DFT results

monoclinic SnGe4O9 (#5) / r2SCAN / mean electron mass: 1.50 m_e
monoclinic Ca2FePtO6 (#12) / HSE06 / sizes of the largest moments within atomic spheres (Fe): 3.96 μB / sizes of the largest moments within atomic spheres (Pt): 0.34 μB / sizes of the largest moments within atomic spheres (O): 0.23 μB